Calculated properties

PET-OMat-S (machine-learned potential) predicts that GaSb has a volume of the conventional unit cell of 240.1 Å³ and a number of atoms in the cell of 8.